Compound & Symmetry & Method & Result \\
\hline
Zn$_6$ZrY$_5$ & No. 65 & DFT (r2SCAN) & Y 4d PDOS at E$_F$ (states/eV/Y atom) 1.06; Zr 4d PDOS at E$_F$ (states/eV/Zr atom) 1.05; Zn 3d PDOS at E$_F$ (states/eV/Zn atom) 0.016 \\
Cu$_3$Pd$_{12}$Fe & No. 123 & DFT (r2SCAN) & Fe 3d PDOS at E$_F$ (states/eV/Fe atom) 0.74; Pd 4d PDOS at E$_F$ (states/eV/Pd atom) 1.01; Cu 3d PDOS at E$_F$ (states/eV/Cu atom) 0.19 \\